* orthorhombic Pt3Rh3Mg4In2 in Pmma, 2:2 superlattice: DFT-r2SCAN mean distance from Pt to its 8 nearest neighbours 2.748 Å